* melt-quenched amorphous (Ga₂O₃)₀.₅₃₈(SiO₂)₀.₄₆₂: r²SCAN+rVV10 (remark: a learned potential made the glass) vibrational entropy at 300 K 2.12 k_B per atom, zero-point energy 82.4 meV/atom
* (110) TiNbWAl surface in P4mm, 6.9 Å film: PBEsol+DMFT electronic heat capacity coefficient γ 9.152 mJ/(mol K²)
* InSnBi₂ in P4/mmm: r²SCAN+rVV10 energy above hull 161 meV/atom, cohesive energy 2.66 eV/atom, states at Fermi level 0.54 per eV per atom, unenhanced Sommerfeld coefficient 5.12 mJ/(mol K²), density 9.46 g/cm³, formation energy with spin-orbit coupling 0.136 eV/atom
* Ce₅Am₂O₁₃ in R3m: r²SCAN cohesive energy 6.65 eV/atom, states at Fermi level 0.29 per eV per atom, unenhanced Sommerfeld coefficient 13.6 mJ/(mol K²), density 8.18 g/cm³, formation energy with spin-orbit coupling -3.604 eV/atom